First-principles data

| Compound | Space group | Method | Conventional cell volume (Z = 2) [Å³] |
|---|---|---|---|
| Ag2In | Pmmn, orthorhombic | DFT (LDA) | 108.1 |